We ran r2SCAN with HSE06 band edges on Mo<sub>V</sub> in beta-AgVO<sub>3</sub> (Cm, monoclinic) (at (0.42, 0, 0.64), Wyckoff 2a) and found that its emission width at 300 K (hole capture at charge 0) is 0.37 eV.
When Na<sub>2</sub>FeCl<sub>2</sub>F<sub>4</sub> (C2/m, monoclinic) is calculated with r2SCAN+U shifted to the HSE06 gap, the refractive index at 589 nm (along b) is 1.57, the refractive index at 589 nm (at 33° from c) is 1.67 and the refractive index at 589 nm (at 51° from a) is 2.04.
We ran r2SCAN with spin–orbit coupling on In<sub>2</sub>GaCrO<sub>6</sub> (R3, rhombohedral) and found that its magnetic anisotropy constant is 0.017 MJ/m³, its magnetic anisotropy energy is 0.012 meV per magnetic atom and its spin magnetisation is 0.32 T.
We ran r²SCAN on NbPdPt<sub>6</sub> (Fmmm, orthorhombic) and found that its absorption of a small sphere in water (400 to 700 nm) is 10 μm²/μm³ and its absorption of a small sphere in water (700 to 1350 nm) is 2.6 μm²/μm³.